DFT results

Q: What does r²SCAN with HSE06 band edges give for Sr3Ta6Si4O26 in P-62m, no. 189?
A: The Fermi-level limit for hole doping measured upward from the top of the valence band is 1.94 eV.

Q: What does r²SCAN with HSE06 band edges give for Pa3Rh3Sb4 in I-43d (remark: only lower bounds)?
A: The Fermi-level limit for hole doping measured upward from the top of the valence band is -0.38 eV and the n-type pinning energy below the conduction band minimum is -0.43 eV.